Simulation summary

formula, space group, system, functional, remark, result
Pb6B10O21, P-1, interstitial B, r²SCAN with HSE06 band edges, further charges may be stable, unpaired electrons (charge +3) 0.00; unpaired electrons (charge +1) 0.00; unpaired electrons (charge 0) 1
Cu2Al2Se3S, C2, "N on Se's site, site 4c at 0.25 0.73 0.75", r²SCAN with HSE06 band edges, further charges may be stable, unpaired electrons (charge 0) 1; unpaired electrons (charge -1) 0.00
K2MgH4, No. 139, point defect Mg_i, r²SCAN with HSE06 band edges, further charges may be stable, unpaired electrons (charge +2) 0.00; unpaired electrons (charge +1) 1; unpaired electrons (charge 0) 0.00
MgHgCd2Se4, I-42m, Li on Hg's site, r²SCAN+rVV10 with HSE06 band edges, -, unpaired electrons (charge +1) 0.00; unpaired electrons (charge 0) 1; unpaired electrons (charge -1) 0.00
SrCa3Hf4O12, No. 6, "point defect Hf_Ca, 1a position with (x, y, z) = (0.48, 0, 0.51)", r²SCAN with HSE06 band edges, further charges may be stable, unpaired electrons (charge +2) 0.00; unpaired electrons (charge +1) 1; unpaired electrons (charge 0) 0.00
Nb2O2(SO4)3, No. 33, "point defect N_O, 4a position with (x, y, z) = (0.21, 0.47, 0.04)", r²SCAN with HSE06 band edges, further charges may be stable, unpaired electrons (charge +3) 0.00; unpaired electrons (charge +2) 1; unpaired electrons (charge 0) 1; unpaired electrons (charge -1) 0.00
AgMg2InSe4, Cm, Mg on In's site, r²SCAN+rVV10 with HSE06 band edges, further charges may be stable, unpaired electrons (charge 0) 1; unpaired electrons (charge -1) 0.00
KSc2F7, No. 65, "point defect v_F, on the 8q position at 0.19, 0.14, 0.5", r²SCAN with HSE06 band edges, further charges may be stable, unpaired electrons (charge +1) 0.00; unpaired electrons (charge 0) 1